Simulation summary

| formula | space group | method | remark | excess enthalpy over a mechanical mixture of P63mc ZnS and P63mc ZnTe [meV/atom] |
|---|---|---|---|---|
| Zn2TeS | Pmc21 | r²SCANh | doubtful: it includes the strain energy of another functional's geometry | 47.05 |